Simulation summary

Task: estimate the HISS result for orthorhombic FeW3 (space group Cmmm, orthorhombic) (remark: without LO-TO splitting).
Answer: top optical phonon 268 cm⁻¹